orthorhombic La₃Mg₄Zn₄ in Immm by r2SCAN → unit cell volume 530.4 Å³, number of formula units Z 2
cubic VRh₃ in Pm3̄m by CHGNet 0.3.0 (machine-learned potential) → unit cell volume 55.66 Å³, number of formula units Z 1